First-principles data

compound  symmetry  system  theory  remark  energy difference ΔE with respect to the unstrained lattice [meV/atom]  tension-positive uniaxial stress [GPa]
Te  P3121  +1% uniaxial strain along [0001]  PBEsol+D3  doubtful: it relaxed to a cell whose proportions differ from the given one's by over 8%  0.630  0.630